crystal; space group; system; functional; remark; result
rhombohedral MnTi2(PO4)3; #167; -; HSE06 hybrid DFT; -; "electronic part of the relative permittivity (ε_el) 10.4; n 3.23; Δn 3.179; electronic zero-frequency reflectivity R(0) 0.278; optical polarizability 40.7 Å³ per formula unit"
monoclinic Sc4SeS4; #8; -; r²SCAN+rVV10; -; "shear modulus G 53 GPa; elastic modulus 130 GPa"
triclinic C5H10Cl2CuN4; #2; -; r²SCAN+rVV10 shifted to the HSE06 gap; -; "RI at 589 nm (21° from the c axis) 1.55; refractive index n at 33° from [010] (λ = 589 nm) 1.73; RI at 589 nm (vibration direction 30° from a) 1.78"
triclinic ordered NbOI0.5Br1.5; #1; -; r²SCAN+D3(BJ); -; d_max from O to its first coordination shell 2.065 angstrom
MnRuIrSn; F-43m; -; r2SCAN meta-GGA; -; net magnetization 0.0 μ_B/atom
rhombohedral Bi (0001) on top of trigonal CaMg2As2 (0001); -; -; r²SCAN+rVV10; this method failed a lab check: work of separation; interface separation energy 0.45 J m⁻²
cubic perovskite SrFeO3; Pm-3m; -1% biaxial strain in the (111) plane; CHGNet 0.3.0 (machine-learned potential); -; cell volume per atom 12 Å³/atom
SrMgSn; Pnma; -; HSE06 + SOC; -; "thermoelectric power of the undoped crystal parallel to the c axis at 300 K -20 μV K⁻¹; thermoelectric power of the undoped crystal parallel to the c axis at 600 K -31 μV K⁻¹; thermoelectric power of the undoped crystal parallel to the c axis at 900 K -26 μV K⁻¹"
cubic Ra2YBiO6; #225; -; r²SCAN shifted to the HSE06 gap; -; "photon energy hν at the 10 per micron onset of direct absorption 4.33 eV; direct optical absorption coefficient α at λ = 589 nm 0.00 per μm; ideal solar conversion efficiency of a 0.5 micron thick PV cell without phonon-assisted absorption 0.1 %"
monoclinic ordered Mg0.6Zn0.1Cd0.3; #8; -; SCAN; -; DOS near E_F (about ±0.4 eV) 0.309 states/eV per atom
tetragonal Ir2CrGe; #139; -; r2SCAN meta-GGA; -; Fermi-level DOS including spin-orbit effects 0.30 per eV per atom
D019 Fe3Ga; P63/mmc; +0.8% uniaxial strain along [0001]; r2SCAN meta-GGA; -; net magnetization 1.8 μ_B/atom